We ran DFT (r2SCAN) on CrGeOS (Cm) and found that its quadrupole coupling size (Ge) is 77.0 MHz, its highest NQR line (Ge) is 12.5 MHz, its field gradient Vzz (O) is -7.38 ×10²¹ V/m², its field gradient's asymmetry (O) is 0.66, its quadrupole coupling size (O) is 4.57 MHz and its highest NQR line (O) is 1.28 MHz.

We ran DFT (r2SCAN) on CsO6TeV(2 1 1) (Imma) (remark: may be polar) and found that its surface energy is 0.71 J/m².

We ran DFT (r2SCAN) on MgSc4Y5 (P2/m) and found that its bulk modulus is 46 GPa.

When CoF6KRb2 (C2/m) is calculated with r2SCAN+U and HSE06, the strongest infrared line is 474 cm-1, the strongest infrared line's intensity is 436 km/mol, the total infrared intensity is 1961 km/mol and the highest polar longitudinal frequency is 554 cm-1.

We ran r2SCAN+rVV10 on PbBi2Po2S2 (R-3m) and found that its energy above hull is 0.0 meV/atom, its cohesive energy is 3.13 eV/atom, its density is 8.47 g/cm³ and its formation energy with spin-orbit coupling is -0.272 eV/atom.

When Ba3Sb2O8 (R-3m) is calculated with hybrid DFT (HSE06), the calculated smallest direct gap is 4.666 eV.

We ran r2SCAN+rVV10 on In substituting for Pt in L11 CuPt (1-in-16 replacement) and found that its density of states within about 0.4 eV of the Fermi level is 0.461 states/eV per atom.

When CuPt2Zn (P4/mmm) is calculated with DFT (r2SCAN) (remark: doubtful: the average over energy may be far from the value at the Fermi level itself, and can even change the other way), the density of states within about 0.4 eV of the Fermi level is 0.515 states/eV per atom.

We ran DFT (r2SCAN) on La11Rh4Ga9 (Cmmm) and found that its mean Bader charge (La) is 1.24 e, its mean Bader charge (Rh) is -1.30 e and its mean Bader charge (Ga) is -0.94 e.

We ran DFT (r2SCAN) on Y5P4O (I4) and found that its reflectance (450 nm) is 31 %, its reflectance (550 nm) is 32 %, its reflectance (633 nm) is 31 % and its reflectance (650 nm) is 30 %.

We ran evGW0@r2SCAN on neutral antisite In on the Al sublattice in ordered In0.75Al0.25Sb (Pm) (32-atom host supercell) and found that its calculated widest gap near the Fermi level is 0.627 eV and its calculated gap between filled and empty levels is 0.627 eV.

We ran DFT (r2SCAN) on Ca3N6Ti2V (P-3m1) and found that its shear modulus is 140 GPa and its Young's modulus is 338 GPa.

We ran DFT (r2SCAN) on amorphous Fe-B-Hf (28 at.% B and 5 at.% Hf, balance Fe) (remark: a learned potential made the glass; this method failed its lab check) and found that its vibrational thermal conductivity at 300 K is 0.74 W/(m K).

We ran DFT (r2SCAN) on CoGa4 (R-3m) and found that its energy of formation is -0.07 eV per atom.

We ran r2SCAN+D3(BJ) on CaO6S2 (R3) and found that its lowest optical phonon at the zone centre (negative if imaginary) is 96.04 cm⁻¹.

When I4Li2Zn (Cmmm) is calculated with PET-OMAD-S+D3(BJ) (machine-learned potential), the lowest optical phonon at the zone centre (negative if imaginary) is 49.26 cm⁻¹.

We ran hybrid DFT (HSE06) on AuLaS2 (C2/m) (remark: doubtful) and found that its hole mass (harmonic mean over directions) is 0.711 m_e.

We ran r2SCAN+SOC on Nb3O10Sr2Tl (P4/mmm) and found that its valence spin splitting is 0.00 meV, its valence spin splitting coefficient α is 0.00 eV Å, its conduction spin splitting is 0.00 meV and its conduction spin splitting coefficient α is 0.00 eV Å.

We ran r2SCAN with HSE06 band edges on interstitial Cu in wurtzite ZnO (P63mc) and found that its zero phonon line (electron capture at charge +2) is 1.94 eV and its mean phonon energy (electron capture at charge +2) is 51 meV.

When Sr substituting for Ag in beta-AgO3V (Cm) (site 2a: 0.3 0 0.91) is calculated with r2SCAN with HSE06 band edges (remark: further charges may be stable), the emission width at 300 K (hole capture at charge 0) is 0.38 eV.

When CSe2TeY4 (P2/m) is calculated with DFT (r2SCAN), the interband ε2 (3 eV) is 5.0 and the interband ε2 (5 eV) is 8.8.

When MnSbTi (P4/nmm) is calculated with DFT (r2SCAN), the nearest neighbours (Mn–Sb) is 2.77 Å and the nearest neighbours (Ti–Sb) is 2.84 Å.

We ran r2SCAN shifted to the HSE06 gap on FrAlF4·2H2O (C2/c) and found that its refractive index at 589 nm (along b) is 1.46, its refractive index at 589 nm (nearly perpendicular to the ab plane) is 1.47 and its refractive index at 589 nm (at 9° from a) is 1.47.

When AgAuCoSn2(11-20) (P3m1) (d_slab = 4.3 Å) is calculated with DFT (r2SCAN) (remark: doubtful: the cells may differ in a second way, such as a distortion that only some of them made, so their differences needn't come from the stated change), the work function is 4.20 eV.